r2SCAN+rVV10 run on Nb3Te4(10-10) on K2Pt(110) (remark: this method failed a lab check: work of separation) finished: W_sep = 0.98 J m⁻²
r2SCAN+rVV10 run on ZrB2(10-11) on HfB2(10-11) finished: W_sep = 6.59 J m⁻², shortest distance across the interface = 1.82 angstrom, contact potential difference Φ(ZrB2) − Φ(HfB2) = -0.246 eV
r2SCAN+rVV10 run on Fm-3m BaSe(100) on I41/a CaWO4(001) finished: W_sep = 0.390 J m⁻², shortest distance across the interface = 2.83 angstrom, interface dipole Δ = -0.134 eV
r2SCAN+rVV10 run on Ca(001) on top of B-terminated VB2(0001) finished: W_sep = 2.98 J m⁻², work of adhesion Wad (at most 2γ_metal) = 1.10 J m⁻², wetting angle θ = 0 deg, film–substrate separation = 2.05 angstrom